DFT results

Q: What does r2SCAN+U give for cryolite-type Na3CuF6?
A: The mean surface energy of the equilibrium shape is 0.57 J/m², the share of the equilibrium shape on its main form of face is 25 %, the flatness of the equilibrium shape is 1, the elongation of the equilibrium shape is 1.03, the sphericity of the equilibrium shape is 0.94 and the formation energy of a 5 nm particle is -2.455 eV per atom.

Q: What does DFT (r2SCAN) give for LaPd2 (space group Cmcm)?
A: The mean surface energy of the equilibrium shape is 1.07 J/m², the share of the equilibrium shape on its main form of face is 32 %, the flatness of the equilibrium shape is 1.17, the elongation of the equilibrium shape is 1.06, the sphericity of the equilibrium shape is 0.94 and the formation energy of a 5 nm particle is -0.657 eV per atom.

Q: What does DFT (r2SCAN) give for CsSrRu3RhAs4 (space group Pmm2)?
A: The mean surface energy of the equilibrium shape is 0.67 J/m², the share of the equilibrium shape on its main form of face is 58 %, the flatness of the equilibrium shape is 3.28, the elongation of the equilibrium shape is 1, the sphericity of the equilibrium shape is 0.75 and the formation energy of a 5 nm particle is -0.550 eV per atom.